Simulation summary

Compound; Symmetry; System; Method; Result
Cu2Sc2Se2TeS; P1, triclinic; at the lattice parameters of Cu2Al2Se2TeS; DFT-HSE06; theoretical band gap E_g 1.65 eV
AgCu; P63/mmc, hexagonal; at the lattice parameters of SnCu; MS2; theoretical band gap E_g 0.00 eV
RbAuNpTe3; Cmcm; -; r2SCAN+rVV10; effective mass of electrons 4.40 m_0
Rb3SnSb3; Cm, monoclinic; -; DFT-HSE06; theoretical band gap E_g 0.16 eV
Ga3NAs2; I-4m2, tetragonal; ε_biax = +1% in the (001) plane; DFT-PBEsol; minimum optical phonon frequency ω_min at the Γ point (imaginary modes negative) 65.46 cm-1
LaCoSi2; R-3m, rhombohedral; -; DFT-r2SCAN; ρ × λ (worst axis) 42.5 ×10⁻¹⁶ Ω m²
cubic Y2O3; Ia-3, cubic; Al_Y-Si_Y associate; DFT-r2SCAN; "pairing energy (energy cost of separating the pair) for Al_Y[+1] + Si_Y[+1] → (Al_Y-Si_Y)[+2] 0.77 eV; pairing energy (energy cost of separating the pair) for Al_Y[0] + Si_Y[+1] → (Al_Y-Si_Y)[+1] 0.68 eV; pairing energy (energy cost of separating the pair) for Al_Y[0] + Si_Y[−1] → (Al_Y-Si_Y)[−1] 0.42 eV"
V2MoSe6; C2/m, monoclinic; -; r2SCAN+rVV10; "bare plasma frequency ω_pl 0.81 eV; square root of the mean-square Fermi velocity 1.92 ×10⁵ m/s; resistivity–mean free path product (ρλ) 159 ×10⁻¹⁶ Ω m²; lowest plasma frequency ω_p 0.40 eV; maximum plasma frequency 1.16 eV; ρλ along the most favorable axis 84.2 ×10⁻¹⁶ Ω m²"